crystal  symmetry  method  result
trigonal CsTlAsH  P3m1  r²SCAN+rVV10  number of electrons in occupied 5p states per Cs atom 5.9; mean energy of the filled cesium 5p states measured from the valence band edge -9.03 eV; number of electrons in occupied 6s states per Tl atom 1.7; mean energy of the filled thallium 6s states measured from the valence band edge -5.18 eV; number of electrons in occupied 6p states per Tl atom 1.6; number of electrons in occupied 4s states per As atom 1.6
hexagonal Y3IrPd2Sn3  P-62m  r2SCAN meta-GGA  number of electrons in occupied 5s states per Sn atom 1.3; mean energy of the filled tin 5s states measured from the Fermi level -7.72 eV; number of electrons in occupied 5p states per Sn atom 2.9; mean energy of the filled tin 5p states measured from the Fermi level -2.77 eV
monoclinic Sc2NiGa3  Cm  r2SCAN meta-GGA  number of electrons in occupied 4p states per Ga atom 2.5; mean energy of the filled gallium 4p states measured from the Fermi level -3.09 eV
cubic CoNiCuSi  F-43m  r2SCAN meta-GGA  number of electrons in occupied 3d states per Co atom 8.0; mean energy of the filled cobalt 3d states measured from the Fermi level -2.39 eV; number of electrons in occupied 3d states per Ni atom 8.9; mean energy of the filled nickel 3d states measured from the Fermi level -2.36 eV; number of electrons in occupied 3d states per Cu atom 9.7; mean energy of the filled copper 3d states measured from the Fermi level -3.38 eV
orthorhombic Sr2ZnSbAs  Cmc2_1  r²SCAN+rVV10  number of electrons in occupied 3d states per Zn atom 10; mean energy of the filled zinc 3d states measured from the valence band edge -7.49 eV; number of electrons in occupied 5s states per Sb atom 1.8; mean energy of the filled antimony 5s states measured from the valence band edge -9.22 eV; number of electrons in occupied 5p states per Sb atom 4.8; mean energy of the filled antimony 5p states measured from the valence band edge -2.09 eV
tetragonal CrNi2Pt  P4/mmm  r2SCAN meta-GGA  number of electrons in occupied 3d states per Cr atom 5.0; mean energy of the filled chromium 3d states measured from the Fermi level -2.37 eV; number of electrons in occupied 3d states per Ni atom 8.8; mean energy of the filled nickel 3d states measured from the Fermi level -1.92 eV; number of electrons in occupied 5d states per Pt atom 9.0; mean energy of the filled platinum 5d states measured from the Fermi level -4.16 eV
Mn3CrTe4  P-3m1  r2SCAN meta-GGA  number of electrons in occupied 3d states per Mn atom 5.4; mean energy of the filled manganese 3d states measured from the Fermi level -3.76 eV; number of electrons in occupied 3d states per Cr atom 4.9; mean energy of the filled chromium 3d states measured from the Fermi level -2.17 eV; number of electrons in occupied 5s states per Te atom 1.8; mean energy of the filled tellurium 5s states measured from the Fermi level -11.85 eV
NbV3Ga2  C2/m  r2SCAN meta-GGA  number of electrons in occupied 4p states per Ga atom 2.4; mean energy of the filled gallium 4p states measured from the Fermi level -3.02 eV
AgScNpSe4  Imma  r²SCAN+rVV10  number of electrons in occupied 4d states per Ag atom 9.8; mean energy of the filled silver 4d states measured from the valence band edge -2.97 eV; number of electrons in occupied 3d states per Sc atom 1.6; number of electrons in occupied 6d states per Np atom 2.3; number of electrons in occupied 5f states per Np atom 4.0; mean energy of the filled neptunium 5f states measured from the valence band edge -0.69 eV
orthorhombic C8H7BF3K  Pca2_1  r²SCAN+rVV10  number of electrons in occupied 3p states per K atom 6.0; mean energy of the filled potassium 3p states measured from the valence band edge -12.14 eV; number of electrons in occupied 2p states per B atom 1.0; mean energy of the filled boron 2p states measured from the valence band edge -6.27 eV; number of electrons in occupied 2p states per C atom 2.9; mean energy of the filled carbon 2p states measured from the valence band edge -4.11 eV
hexagonal trinickel silicide (Ni3Si)  P6_3/mmc  r2SCAN meta-GGA  number of electrons in occupied 3d states per Ni atom 8.9; mean energy of the filled nickel 3d states measured from the Fermi level -2.17 eV; number of electrons in occupied 3p states per Si atom 3.1; mean energy of the filled silicon 3p states measured from the Fermi level -5.10 eV
orthorhombic SrCe2O4  Pnma  r²SCAN+U  number of electrons in occupied 5d states per Ce atom 1.2; mean energy of the filled cerium 5d states measured from the valence band edge -4.86 eV; number of electrons in occupied 4f states per Ce atom 1.2; mean energy of the filled cerium 4f states measured from the valence band edge -0.69 eV; number of electrons in occupied 2p states per O atom 4.9; mean energy of the filled oxygen 2p states measured from the valence band edge -4.31 eV
tetragonal GdCuGa3  I4mm  r2SCAN meta-GGA  number of electrons in occupied 5d states per Gd atom 2.2; mean energy of the filled gadolinium 5d states measured from the Fermi level -2.53 eV; number of electrons in occupied 4f states per Gd atom 7.1; mean energy of the filled gadolinium 4f states measured from the Fermi level -5.60 eV; number of electrons in occupied 3d states per Cu atom 9.7; mean energy of the filled copper 3d states measured from the Fermi level -3.73 eV
tetragonal BaRuZn2In  P4/mmm  r2SCAN meta-GGA  number of electrons in occupied 5p states per Ba atom 6.0; mean energy of the filled barium 5p states measured from the Fermi level -14.06 eV; number of electrons in occupied 4d states per Ru atom 7.9; mean energy of the filled ruthenium 4d states measured from the Fermi level -1.74 eV; number of electrons in occupied 3d states per Zn atom 10; mean energy of the filled zinc 3d states measured from the Fermi level -6.75 eV
tetragonal CoPt9In2  P4/mmm  r2SCAN meta-GGA  number of electrons in occupied 3d states per Co atom 7.5; mean energy of the filled cobalt 3d states measured from the Fermi level -2.88 eV; number of electrons in occupied 5d states per Pt atom 9.0; mean energy of the filled platinum 5d states measured from the Fermi level -3.29 eV; number of electrons in occupied 5s states per In atom 1.2; mean energy of the filled indium 5s states measured from the Fermi level -6.48 eV
Sr2EuAmO6  P21/c  r2SCAN meta-GGA  number of electrons in occupied 5d states per Eu atom 1.2; mean energy of the filled europium 5d states measured from the valence band edge -3.00 eV; number of electrons in occupied 4f states per Eu atom 6.2; mean energy of the filled europium 4f states measured from the valence band edge -1.08 eV; number of electrons in occupied 6d states per Am atom 1.5; mean energy of the filled americium 6d states measured from the valence band edge -3.37 eV
rhombohedral ordered Hg0.2Cd0.8Se  R3m  r²SCAN+rVV10  number of electrons in occupied 5d states per Hg atom 10; mean energy of the filled mercury 5d states measured from the valence band edge -6.38 eV; number of electrons in occupied 4d states per Cd atom 10; mean energy of the filled cadmium 4d states measured from the valence band edge -8.07 eV; number of electrons in occupied 4p states per Se atom 5.1; mean energy of the filled selenium 4p states measured from the valence band edge -2.21 eV
tetragonal VMoCr2  P4/mmm  r2SCAN meta-GGA  number of electrons in occupied 3d states per V atom 3.8; mean energy of the filled vanadium 3d states measured from the Fermi level -1.60 eV; number of electrons in occupied 4d states per Mo atom 5.3; mean energy of the filled molybdenum 4d states measured from the Fermi level -2.62 eV; number of electrons in occupied 3d states per Cr atom 5.2; mean energy of the filled chromium 3d states measured from the Fermi level -1.80 eV
tetragonal ZrNi9Sn2  P4/mmm  r2SCAN meta-GGA  number of electrons in occupied 5p states per Sn atom 3.0; mean energy of the filled tin 5p states measured from the Fermi level -4.58 eV
triclinic C24H38Br2NiO2P2  P-1  r²SCAN+rVV10  number of electrons in occupied 3d states per Ni atom 8.8; mean energy of the filled nickel 3d states measured from the valence band edge -0.96 eV; number of electrons in occupied 1s states per H atom 0.7; mean energy of the filled hydrogen 1s states measured from the valence band edge -5.42 eV; number of electrons in occupied 2p states per C atom 3.0; mean energy of the filled carbon 2p states measured from the valence band edge -5.10 eV
VIrGe  P-6m2  r2SCAN meta-GGA  number of electrons in occupied 3d states per V atom 3.9; mean energy of the filled vanadium 3d states measured from the Fermi level -1.81 eV; number of electrons in occupied 5d states per Ir atom 8.0; mean energy of the filled iridium 5d states measured from the Fermi level -3.44 eV; number of electrons in occupied 4s states per Ge atom 1.4; mean energy of the filled germanium 4s states measured from the Fermi level -9.76 eV
tetragonal Rb4FeTeCl12  P4/mmm  r²SCAN+U+rVV10  number of electrons in occupied 4p states per Rb atom 6.0; mean energy of the filled rubidium 4p states measured from the Fermi level -9.02 eV; number of electrons in occupied 3d states per Fe atom 5.8; mean energy of the filled iron 3d states measured from the Fermi level -5.75 eV; number of electrons in occupied 5s states per Te atom 1.8; mean energy of the filled tellurium 5s states measured from the Fermi level -11.66 eV
Y5Pt2Sb  I4/mcm  r2SCAN meta-GGA  number of electrons in occupied 4d states per Y atom 2.0; mean energy of the filled yttrium 4d states measured from the Fermi level -2.10 eV; number of electrons in occupied 5d states per Pt atom 8.9; mean energy of the filled platinum 5d states measured from the Fermi level -3.66 eV; number of electrons in occupied 5s states per Sb atom 1.5; mean energy of the filled antimony 5s states measured from the Fermi level -9.86 eV
half-Heusler ZrNiGe  F-43m  r2SCAN meta-GGA  number of electrons in occupied 4d states per Zr atom 3.1; mean energy of the filled zirconium 4d states measured from the valence band edge -2.02 eV; number of electrons in occupied 3d states per Ni atom 8.8; mean energy of the filled nickel 3d states measured from the valence band edge -2.01 eV; number of electrons in occupied 4s states per Ge atom 1.4; mean energy of the filled germanium 4s states measured from the valence band edge -8.61 eV